Tl<sub>4</sub>BaTe<sub>3</sub> (P4/ncc), temperature: 300 by Boltzmann equation in PET-MAD, on a structure that the potential relaxed and DFT didn't → avg. phonon linewidth/frequency (300 K, BTE, ML potential) 7.04 %